With r2SCAN, we obtain for RbGa₃ in I-4m2, tetragonal a strongest infrared line of 144 cm-1, a strongest infrared line's intensity of 85.8 km/mol, a total infrared intensity of 271 km/mol and a highest polar longitudinal frequency of 270 cm-1.
With r²SCAN+U+rVV10 shifted to the HSE06 gap, we obtain for NiO₂ (nickel dioxide) in P6₃/mmc, hexagonal a refractive index at 589 nm (across c) of 3.42 and a refractive index at 589 nm (along c) of 2.55.
Calculations on NaLi₂BiBr₆ in R3, rhombohedral with r²SCAN+rVV10 yield a hole mass (in the ab plane) of 2.0 m_e and a hole mass (along c) of 2.3 m_e.
Calculations on Mg₂Ge₂PAs₃ in C2, monoclinic with vdW-DF-cx yield a hole mass (harmonic mean over directions) of 0.159 m_e.
With r²SCAN with HSE06 band edges, we obtain for a vacancy on the tellurium sublattice (V_Te) in Cu₂Al₂TeS₃ in C2, monoclinic a zero phonon line (hole capture at charge -1) of 1.70 eV, a relaxation energy (hole capture at charge -1) of 0.55 eV, an emission peak if radiative (hole capture at charge -1) of 1.16 eV and an emission width at 300 K (hole capture at charge -1) of 0.40 eV.
With r2SCAN, we obtain for a neutral S vacancy in Y3CuSnS7 in P63 (site 6c at 0.08 0.56 0.74, S-rich) a unrelaxed formation energy of 2.69 eV and a change of net moment of 0.0 μB.
With HSE06, we obtain for BSeF in P2₁/m, monoclinic a calculated band gap of 3.0 eV.
Calculations on ScMnGe in P4/nmm, tetragonal with r2SCAN yield a magnetic moment of 0.8 μB/atom.
Calculations on Hf2Pt2AlBi in I-42d with r2SCAN yield a quadrupole coupling size (Al) of 0.767 MHz, a highest NQR line (Al) of 0.230 MHz, a field gradient Vzz (Bi) of 2.52 ×10²¹ V/m², a field gradient's asymmetry (Bi) of 0.00, a quadrupole coupling size (Bi) of 25.7 MHz and a highest NQR line (Bi) of 4.28 MHz.
Calculations on Ca₂Rh₄ZnGe₃ in P-4m2, tetragonal with r2SCAN yield a shear modulus of 39.3 GPa, a Young's modulus of 107 GPa, a Poisson ratio of 0.36, a density of 7.27 g/cm³, a hydrostatic bulk modulus of 126 GPa and a universal anisotropy index of 0.22.
Calculations on TaRh₂ in Cmmm, orthorhombic ((001) biaxial strain, ε = -0.8%) with PBEsol yield a lowest optical phonon at the zone centre (negative if imaginary) of 92.31 cm⁻¹.
With Meep, on r²SCAN with the gap of HSE06, we obtain for Cd₃In₂Si₂P₄S₄ in P-4, tetragonal an efficiency of a flat lens's zone at 633 nm of 78 %.